When Br migration by the interstitial mechanism in C (diamond-cubic, charge -1) is calculated with CCSD(T) embedded in RPA+ (remark: r2SCAN's barrier changed by +0.36 eV from the smaller supercell to the larger, so it may not be converged in the cell's size; r2SCAN's value in the smaller cell, where this and the later corrections are taken, differs from the larger cell's by 0.38 eV; HSE06's own value at that k-point differs by 0.67 eV from that with the cell's usual sampling, so the defect's levels disperse or its state differs; not checked against measurements), the migration energy E_m for 3D transport is 5.74 eV.